{"compound": "Co2O4Zn", "space_group": "Fd-3m", "method": "PBEsol, harmonic", "top-to-bottom frequency ratio of the lowest-lying gap in the PBEsol phonon spectrum (1 when there is no gap)": 1, "harmonic ZPVE at the GGA-PBEsol level [meV atom⁻¹]": 78.9, "vibrational entropy at 298 K (PBEsol) [J/(mol K)]": 100.8, "PBEsol harmonic phonon heat capacity CV at 298 K [J/(mol K)]": 122.5}
{"compound": "Cs2Te", "space_group": "Fm-3m", "method": "PBEsol, harmonic", "top-to-bottom frequency ratio of the lowest-lying gap in the PBEsol phonon spectrum (1 when there is no gap)": 1, "harmonic ZPVE at the GGA-PBEsol level [meV atom⁻¹]": 9.9, "vibrational entropy at 298 K (PBEsol) [J/(mol K)]": 182.1, "PBEsol harmonic phonon heat capacity CV at 298 K [J/(mol K)]": 74.4}
{"compound": "Be3Pt4", "space_group": "P4/mmm", "method": "PBEsol, harmonic", "top-to-bottom frequency ratio of the lowest-lying gap in the PBEsol phonon spectrum (1 when there is no gap)": 2.04, "harmonic ZPVE at the GGA-PBEsol level [meV atom⁻¹]": 48.5, "vibrational entropy at 298 K (PBEsol) [J/(mol K)]": 187.6}
{"compound": "Hf3NZr3", "space_group": "R3", "method": "PBEsol, harmonic", "top-to-bottom frequency ratio of the lowest-lying gap in the PBEsol phonon spectrum (1 when there is no gap)": 1.12, "harmonic ZPVE at the GGA-PBEsol level [meV atom⁻¹]": 35.0, "vibrational entropy at 298 K (PBEsol) [J/(mol K)]": 234.5, "PBEsol harmonic phonon heat capacity CV at 298 K [J/(mol K)]": 159.6}
{"compound": "Ac3NS3", "space_group": "R3c", "method": "PBEsol, harmonic", "top-to-bottom frequency ratio of the lowest-lying gap in the PBEsol phonon spectrum (1 when there is no gap)": 1.06, "harmonic ZPVE at the GGA-PBEsol level [meV atom⁻¹]": 33.8, "vibrational entropy at 298 K (PBEsol) [J/(mol K)]": 243.6, "PBEsol harmonic phonon heat capacity CV at 298 K [J/(mol K)]": 160.3}
{"compound": "zinc blende SZn", "method": "PBEsol, harmonic", "top-to-bottom frequency ratio of the lowest-lying gap in the PBEsol phonon spectrum (1 when there is no gap)": 1.32, "harmonic ZPVE at the GGA-PBEsol level [meV atom⁻¹]": 39.8, "vibrational entropy at 298 K (PBEsol) [J/(mol K)]": 58.6, "experimental value": "standard entropy = 57.74 J/(mol K) (sphalerite, 298 K)"}
{"compound": "Al2LuSi2", "space_group": "P-3m1", "method": "PBEsol, harmonic", "top-to-bottom frequency ratio of the lowest-lying gap in the PBEsol phonon spectrum (1 when there is no gap)": 1.27, "harmonic ZPVE at the GGA-PBEsol level [meV atom⁻¹]": 43.9, "vibrational entropy at 298 K (PBEsol) [J/(mol K)]": 135.0, "PBEsol harmonic phonon heat capacity CV at 298 K [J/(mol K)]": 110.0}